First-principles data

CuBSe2 in C2/m, no. 12 by r²SCAN + spin-orbit coupling (remark: The undoped crystal's own electrons and holes change the coefficient by 10 μV/K or more up to 10²¹ per cm³ at 300 K, up to 10²¹ at 600 K and up to 10²¹ at 900 K, and the second set's often at heavier doping and lower temperature too. Those values hang on the overlap, and on giving electrons and holes the same relaxation time. r2SCAN can close a real gap) → undoped Seebeck coefficient with scattering by density of states (300 K) 16 μV/K, undoped Seebeck coefficient with scattering by density of states (600 K) 27 μV/K, undoped Seebeck coefficient with scattering by density of states (900 K) 30 μV/K
DyNbO4 in I41/a, Dy on Nb's site by r²SCAN with HSE06 band edges (remark: 4f levels left out) → transition level above valence band (-1/-2) 1.30 eV, transition level below conduction band (-1/-2) 4.16 eV